DFT results

Within DFT-r2SCAN, RuGa3 in P42/mnm is found to have an αe of 0.514, a polaron binding energy for electrons of 14 meV, an electron effective mass including polaronic renormalisation of 0.78 m_e, a hole Fröhlich parameter αh of 0.340, an E_bind of the hole polaron of 9.5 meV and an effective mass of the hole polaron of 0.31 m_e.
Pa2CmO6 in P-3m1 was studied in DFT-r2SCAN, where its calculated energy gap for the semiconducting spin direction equals 2.45 eV.
Within DFT-HSE06, Co3O2(BO3) in Pbam is found to have a calculated minimum direct band gap of 2.97 eV, a mass per unit volume of 5.43 g/cm3 and a ΔE vs. competing phases of 55 meV atom⁻¹.
A V_Zn[0] center in eta-MgZn2 (site 6h at 0.83 0.66 0.25, Zn-rich) was studied in DFT-r2SCAN, where its formation energy without structural relaxation equals 0.75 eV.